DFT results

PBEsol+DMFT run on hafnium vanadium selenide (Hf3VSe8) [#166] finished: electronic heat capacity coefficient γ = 30.48 mJ/(mol K²)
r2SCAN run on iron boride (FeB2) [#59] finished: energy above hull = 65 meV/atom, cohesive energy = 5.79 eV/atom, states at Fermi level = 0.18 per eV per atom, unenhanced Sommerfeld coefficient = 1.26 mJ/(mol K²), density = 5.65 g/cm³
r2SCAN run on ordered GeTe0.5S0.5 [#11] finished: isochoric heat capacity (50 K) = 23.0 J/(mol K), isochoric heat capacity (100 K) = 37.4 J/(mol K), isochoric heat capacity (200 K) = 45.8 J/(mol K), isochoric heat capacity (298 K) = 48.0 J/(mol K), isochoric heat capacity (600 K) = 49.4 J/(mol K), isochoric heat capacity (1000 K) = 49.8 J/(mol K)
r2SCAN, harmonic run on yttrium silicide (YSi) [#62] finished: ratio of the lowest phonon gap's upper edge to its lower (1 if there is no gap) by r2SCAN = 1.24, zero-point energy by r2SCAN = 38.8 meV per atom, vibrational entropy at 298 K by r2SCAN = 55.6 J/(mol K)
r2SCAN run on Yb4OCl6 [#186] finished: isochoric heat capacity (50 K) = 106 J/(mol K), isochoric heat capacity (100 K) = 188 J/(mol K), isochoric heat capacity (200 K) = 242 J/(mol K), isochoric heat capacity (298 K) = 258 J/(mol K), isochoric heat capacity (600 K) = 271 J/(mol K), isochoric heat capacity (1000 K) = 273 J/(mol K)
r2SCAN run on zirconium zinc silicide (Zr5ZnSi3) [#193] finished: energy above hull = 99 meV/atom, cohesive energy = 5.62 eV/atom, states at Fermi level = 0.75 per eV per atom, unenhanced Sommerfeld coefficient = 15.93 mJ/(mol K²), density = 6.09 g/cm³
PBEsol+DMFT run on intermetallic TiIr2Ni [#119], constrained to the TiCo2Ni lattice finished: electronic heat capacity coefficient γ = 15.048 mJ/(mol K²)
r2SCAN run on scandium palladium boride (ScPd5B) [#123] finished: energy above hull = 61 meV/atom, cohesive energy = 4.94 eV/atom, states at Fermi level = 0.39 per eV per atom, unenhanced Sommerfeld coefficient = 6.37 mJ/(mol K²), density = 9.76 g/cm³
PBEsol+DMFT run on TaTiCo2 [P4/mmm] finished: electronic heat capacity coefficient γ = 20.668 mJ/(mol K²)
r2SCAN run on ordered Ta1.5Nb1.5Ir [#155] finished: energy above hull = 1 meV/atom, cohesive energy = 7.69 eV/atom, states at Fermi level = 0.40 per eV per atom, unenhanced Sommerfeld coefficient = 3.76 mJ/(mol K²), density = 14.7 g/cm³, formation energy with spin-orbit coupling = -0.535 eV/atom
r2SCAN run on lanthanum platinum boride (La3Pt7B2) [#166] finished: energy above hull = 70 meV/atom, cohesive energy = 6.29 eV/atom, states at Fermi level = 0.37 per eV per atom, unenhanced Sommerfeld coefficient = 10.6 mJ/(mol K²), density = 14.33 g/cm³, formation energy with spin-orbit coupling = -0.945 eV/atom
PBEsol+DMFT run on intermetallic Ru3Co2Ni [#156] finished: electronic heat capacity coefficient γ = 60.06 mJ/(mol K²)